Computed values

Q: What does r²SCAN give for As1 N2 Np2 (P-3m1)?
A: The unit-cell volume is 86.55 Å³ and the number of formula units Z is 1.

Q: What does PET-OMat-S (machine-learned potential) give for Bi2 Sb1 Te3 (P-3m1)?
A: The unit-cell volume (Z = 1) is 191.9 Å³.

Task: estimate the PET-OMAD-S (machine-learned potential) result for ε-iron monosilicide (P2_13).
Answer: unit-cell volume (Z = 4) 85.31 Å³

Q: What does r²SCAN give for Li4 O5 Re1 (P-1)?
A: The unit-cell volume (Z = 2) is 175.2 Å³.

Q: What does r²SCAN give for C1 Mg8 N4 O7 Ta1 Ti3 (P6_3mc)?
A: The unit-cell volume is 457.9 Å³ and the number of formula units Z is 2.

Task: estimate the PBEsol result for As1 Nb1 Se1 (Immm).
Answer: unit-cell volume 220.6 Å³ and number of formula units Z 4

Q: What does r²SCAN+rVV10 give for Pb2SnF6 (Pmc21)?
A: The unit-cell volume (36 atoms) is 569.9 Å³.

Task: estimate the GFN1-xTB (tight binding) result for alpha-trisilicon tetranitride.
Answer: unit-cell volume 320.0 Å³, number of atoms in the cell 28 and volume per atom 11.43 Å³